Computed values

[r2SCAN + spin-orbit coupling] BiZrO4 (space group P-1, #2) (remark: The undoped crystal's own electrons and holes change the coefficient by 10 μV/K or more up to 10¹⁸ per cm³ at 900 K, and the second set's often at heavier doping and lower temperature too. Those values hang on the gap, and on giving electrons and holes the same relaxation time. r2SCAN usually makes a gap too narrow. HSE06 gives these bands a gap of 2.26 eV): intrinsic conductivity per unit relaxation time (σ/τ) at T = 900 K = 0.0010 ×10¹⁸ per Ω m s
[r2SCAN + spin-orbit coupling] LaSc3S6 (space group P21/m) (remark: The undoped crystal's own electrons and holes change the coefficient by 10 μV/K or more up to 10¹⁸ per cm³ at 900 K, and the second set's often at heavier doping and lower temperature too. Those values hang on the gap, and on giving electrons and holes the same relaxation time. r2SCAN usually makes a gap too narrow. HSE06 gives these bands a gap of 1.45 eV): ratio of electrical conductivity to relaxation time along the highest-conductivity axis at 600 K without doping = 0.00045 ×10¹⁸ per Ω m s, ratio of electrical conductivity to relaxation time along the highest-conductivity axis at 900 K without doping = 0.017 ×10¹⁸ per Ω m s, undoped σ/τ along the second-best conducting axis at 600 K = 0.00041 ×10¹⁸ per Ω m s, undoped σ/τ along the second-best conducting axis at 900 K = 0.016 ×10¹⁸ per Ω m s, smallest eigenvalue of the σ/τ tensor at zero doping and 600 K = 0.00021 ×10¹⁸ per Ω m s, smallest eigenvalue of the σ/τ tensor at zero doping and 900 K = 0.0075 ×10¹⁸ per Ω m s
[HSE06 + spin-orbit coupling] Ba2HfSe2S2 (space group I4/mmm, #139): relaxation-time-normalized electrical conductivity of the undoped crystal parallel to the a axis at 600 K = 4.4e-05 ×10¹⁸ per Ω m s, relaxation-time-normalized electrical conductivity of the undoped crystal parallel to the a axis at 900 K = 0.0057 ×10¹⁸ per Ω m s, σ_c/τ (undoped, 600 K) = 1.5e-05 ×10¹⁸ per Ω m s, σ_c/τ (undoped, 900 K) = 0.0013 ×10¹⁸ per Ω m s
[r2SCAN+U + spin-orbit coupling] O3-NiO2 (remark: The undoped crystal's own electrons and holes change the coefficient by 10 μV/K or more up to 10¹⁸ per cm³ at 900 K, and the second set's often at heavier doping and lower temperature too. Those values hang on the gap, and on giving electrons and holes the same relaxation time. HSE06 gives these bands a gap of 2.56 eV): intrinsic conductivity per unit relaxation time (σ/τ) at T = 900 K = 0.0023 ×10¹⁸ per Ω m s